The (100) surface of LaRh2P2 [I4/mmm] (4.1 Å film) was studied in GGA-PBEsol, where its E_surf equals 1.64 J m⁻².
Within r²SCAN+U+rVV10, the (010) surface of Cu13O7 [C2/m] is found to have an E_surf of 1.00 J m⁻².
Within r²SCAN, C15 TaV₂(111) [Fd3̄m, No. 227] is found to have an E_surf of 2.92 J m⁻².
Mn1 Pd15 Sn4(112) [P4/mmm, No. 123] was studied in r²SCAN, where its E_surf equals 1.46 J m⁻².
Bi1 Rb1 Sn1(100) [I4̄2d, No. 122] was studied in r²SCAN, where its E_surf equals 0.19 J m⁻².
Cd1 Te2 Zn1(110) [I4̄2d, No. 122] was studied in r²SCAN+rVV10, where its E_surf equals 0.40 J m⁻².
Within r²SCAN, In1 Pr2 Pt2(210) [P4/mbm, No. 127] is found to have an E_surf of 1.13 J m⁻².
Ba5 Ca1(110) [Amm2, No. 38] (slab thickness = 9.1 Å) was studied in DFT-LDA (remark: doubtful: it includes the strain energy of another functional's geometry), where its E_surf equals 0.52 J m⁻².
Within HSE, the (110) surface of CoPt2Ni [Pmm2] (4.3 Å film) (remark: doubtful: it includes the strain energy of another functional's geometry) is found to have an E_surf of 1.56 J m⁻².
Within r²SCAN+U, Ni1 O4 S1(021) [Pnma, No. 62] is found to have an E_surf of 0.62 J m⁻².
Ba4 O6 Pt1(123̄2) [R3̄c, No. 167] was studied in r²SCAN, where its E_surf equals 0.86 J m⁻².
C1 Cd2 Th3(211) [P4₁32, No. 213] was studied in r²SCAN, where its E_surf equals 1.11 J m⁻².
Within r²SCAN, the (130) surface of Cd4Ge2O7(O3) [Imm2] is found to have an E_surf of 0.76 J m⁻².
Within r²SCAN+U, Ge3 Mg2 O8(101̄0) [P6₃mc, No. 186] is found to have an E_surf of 1.31 J m⁻².
Within r²SCAN+U, C2 Mg1 Mn1 O6(011̄2) [R3̄, No. 148] (terminated by a half-occupied layer of O, with a half-occupied layer of C₂O₂, a half-occupied layer of O and MgMn beneath) is found to have an E_surf of 0.81 J m⁻².
Ca2 La1 O6 Sb1(001) [P2₁/c, No. 14] (slab thickness = 4.1 Å) was studied in PBEsol+D3 (remark: doubtful: it includes the strain energy of another functional's geometry), where its E_surf equals 1.76 J m⁻².
Within r²SCAN+rVV10, C2 Cr1 F12 Fe3 O4(101) [Cm, No. 8] (remark: may be polar) is found to have an E_surf of 0.60 J m⁻².
double perovskite La₂ZnTiO₆(010) was studied in r²SCAN, where its E_surf equals 1.15 J m⁻².
Within r²SCAN, As2 Ga1 Li1 Na2(010) [Cmce, No. 64] (Na-terminated, with As beneath) is found to have an E_surf of 0.27 J m⁻².
Within GGA-PBEsol, the (110) surface of ZrTiFe2 [P4/mmm] (6.4 Å film) is found to have an E_surf of 2.38 J m⁻².
Within r²SCAN, the (100) surface of Mg3NF3 [Pm-3m] is found to have an E_surf of 0.90 J m⁻².
Within r²SCAN, Ga1 O4 Pd1 Zn1(110) [C2/m, No. 12] (terminated by a half-occupied layer of Pd, with Zn beneath) is found to have an E_surf of 0.94 J m⁻².
The (111) surface of NiCo2S4 [Fd-3m] (ending in half a plane of Co over S) was studied in r²SCAN, where its E_surf equals 1.24 J m⁻².
Within r²SCAN+rVV10, Sb1 Sr2(101) [I4/mmm, No. 139] is found to have an E_surf of 0.61 J m⁻².
Al1 Ga3 Mg3(105) [Imm2, No. 44] was studied in r²SCAN, where its E_surf equals 0.77 J m⁻².
Ir1 O9 P3(011̄) [P1̄, No. 2] was studied in r²SCAN, where its E_surf equals 1.04 J m⁻².
Al2 Ga2 Mn3(311̄) [C2/m, No. 12] was studied in r²SCAN, where its E_surf equals 1.24 J m⁻².
La1 Sb1 Sc1(103) [I4/mmm, No. 139] (terminated by a half-occupied layer of Sc, with Sb beneath) was studied in r²SCAN+rVV10, where its E_surf equals 1.20 J m⁻².
Within r²SCAN+rVV10, the (011) surface of Y2TeSe2 [Immm] is found to have an E_surf of 0.47 J m⁻².
Within r²SCAN, Pt3 Sb1(112) [I4/mmm, No. 139] (terminated by a half-occupied layer of Pt, with Pt beneath) is found to have an E_surf of 1.13 J m⁻².
The (120) surface of CsTaO3 [Pbcm] was studied in r²SCAN, where its E_surf equals 0.25 J m⁻².
As1 Ge1 Te3(101̄2) [P3̄1m, No. 162] (Te-terminated, with Te, GeAs, Te and Te beneath) was studied in r²SCAN+rVV10, where its E_surf equals 0.29 J m⁻².